{"formula": "rhombohedral Au₅Zn", "sg": "R32, no. 155", "xc": "DFT (PBE)", "cell volume (hexagonal axes, Z = 3) [Å³]": 317.2}
{"formula": "rhombohedral K₃Ag₃As₂", "sg": "R3̄m, no. 166", "xc": "r²SCAN+rVV10", "cell volume (hexagonal axes) [Å³]": 643.2, "number of atoms in the cell": 24}
{"formula": "tetragonal Sr₂CuNiO₃Se", "sg": "P4/nmm, no. 129", "xc": "DFT (PBEsol)", "cell volume (16 atoms) [Å³]": 236.6}
{"formula": "trigonal NiCuP₂", "sg": "P3̄m1, no. 164", "xc": "r2SCAN meta-GGA", "cell volume [Å³]": 53.11, "number of atoms in the cell": 4}
{"formula": "trigonal Mg₂HgCdTe₄", "sg": "P3m1, no. 156", "xc": "DFT (PBEsol)", "cell volume [Å³]": 271.5, "number of formula units Z": 1}
{"formula": "In4P3Sb", "sg": "R3m", "xc": "GFN1-xTB (tight binding)", "cell volume (hexagonal axes) [Å³]": 677.9, "number of atoms in the cell": 24}
{"formula": "hexagonal Hf₄AuC₂S", "sg": "P6̄m2, no. 187", "xc": "MACE-MPA-0 (machine-learned potential)", "cell volume (Z = 1) [Å³]": 126.6, "volume per atom [Å³]": 15.83}
{"formula": "monoclinic LuGaF₆", "sg": "P2₁/c, no. 14", "xc": "r2SCAN meta-GGA", "cell volume [Å³]": 238.6, "number of atoms in the cell": 16}
{"formula": "tetragonal PbZrO₃ (lead zirconium oxide)", "sg": "P4mm, no. 99", "xc": "DFT (PBE)", "cell volume [Å³]": 74.87, "number of formula units Z": 1}
{"formula": "MgHfGeO5", "sg": "Cmc21", "xc": "DFT (PBEsol)", "cell volume [Å³]": 384.1, "number of atoms in the cell": 32, "volume per atom [Å³]": 12.00}
{"formula": "tetragonal HfTa₂Nb₂N₅", "sg": "I4mm, no. 107", "xc": "SevenNet-0 (machine-learned potential)", "cell volume [Å³]": 222.7, "number of atoms in the cell": 20}
{"formula": "Zr5MoRh4", "sg": "P4/mmm", "xc": "PET-OMat-S (machine-learned potential)", "cell volume [Å³]": 180.2, "number of formula units Z": 1}
{"formula": "vacancy-ordered double perovskite rubidium hexabromostannate(IV)", "xc": "r²SCANh", "cell volume [Å³]": 1242, "number of atoms in the cell": 36}
{"formula": "hexagonal TaPbS₂", "sg": "P6₃/mmc, no. 194", "xc": "MACE-MPA-0 (machine-learned potential)", "cell volume (8 atoms) [Å³]": 178.6}
{"formula": "orthorhombic NaBa₂Sr₂B₃N₆", "sg": "Fmmm, no. 69", "xc": "HSE06 hybrid DFT", "cell volume [Å³]": 915.4, "number of atoms in the cell": 56, "volume per atom [Å³]": 16.35}
{"formula": "tetragonal FeNiPt₆", "sg": "I4/mmm, no. 139", "xc": "r2SCAN meta-GGA", "cell volume (Z = 2) [Å³]": 231.1}
{"formula": "HfTa3C2As2", "sg": "P3m1", "xc": "MACE-MPA-0 (machine-learned potential)", "cell volume [Å³]": 115.7, "number of formula units Z": 1}
{"formula": "MgInSb", "sg": "F-43m", "xc": "r2SCAN meta-GGA", "cell volume [Å³]": 335.0, "number of formula units Z": 4}
{"formula": "cubic Rb₂LiYI₆", "sg": "Fm3̄m, no. 225", "xc": "r2SCAN meta-GGA", "cell volume [Å³]": 1701, "number of atoms in the cell": 40}
{"formula": "orthorhombic Y₂AgGa", "sg": "Amm2, no. 38", "xc": "DFT (PBEsol)", "cell volume (Z = 2) [Å³]": 186.4}
{"formula": "antifluorite dimagnesium germanide", "xc": "PET-OMAD-S (machine-learned potential)", "cell volume (Z = 4) [Å³]": 257.1, "volume per atom [Å³]": 21.43}
{"formula": "SrIn2As2", "sg": "P63/mmc", "xc": "DFT-LDA", "cell volume (Z = 2) [Å³]": 268.9}
{"formula": "Cu2O", "sg": "Cmcm", "xc": "DFT (PBEsol)", "cell volume [Å³]": 153.4, "number of atoms in the cell": 12, "volume per atom [Å³]": 12.78}
{"formula": "CH4N2Te", "sg": "Pnma", "xc": "PET-OMat-S+D3(BJ) (machine-learned potential)", "cell volume [Å³]": 425.0, "number of atoms in the cell": 32, "volume per atom [Å³]": 13.28}